We ran r²SCAN+rVV10 on a platinum diselenide/tin disulfide van der Waals heterostructure and found that its binding energy is 13.25 meV/Å², its spacing is 3.447 Å and its interface dipole is 0.037 eV.